Sc2Mg2PdPt2Zn (P-4m2) / r2SCAN / mean Bader atomic volume of scandium: 10.4 Å^3 / mean Bader atomic volume of magnesium: 5.6 Å^3 / mean Bader atomic volume of palladium: 23.1 Å^3 / mean Bader atomic volume of platinum: 29.8 Å^3 / mean Bader atomic volume of zinc: 20.1 Å^3
La2Ir2Al3 (C2/m) / r2SCAN / ε_2^inter(0.5 eV): 50 / ε_2^inter(0.75 eV): 43 / ε_2^inter(1 eV): 33 / ε_2^inter(1.25 eV): 26 / ε_2^inter(1.5 eV): 20 / ε_2^inter(2 eV): 14
SrCaHf2O6 (P4/mmm), in the SrPbHf2O6 lattice / rev-vdW-DF2 / effective mass of electrons: 0.50 m_e
LaYO3 (Imma), -2% biaxial strain in the (100) plane / HSE06 / a-axis lattice constant: 6.096 Å / b-axis lattice constant: 8.502 Å / c: 5.788 Å / calculated density: 6.107 g cm⁻³ / mean nearest-neighbour (NN) spacing: 2.233 Å / minimum first-shell distance around La: 2.270 Å
Li7Ti5O12 (P1) / r²SCAN+U / effective mass of electrons: 5.00 m_e
Ti8CoIr (P21/m) / r2SCAN / volume: 16 A^3/atom
NiAs-type ScTe (P6_3/mmc), W_Sc, sublattice concentration 1/24 / r2SCAN / substitutional energy: 5.0 eV
GaAl2P3 (I-4m2) / v2-sregTM / theoretical band gap: 1.7 eV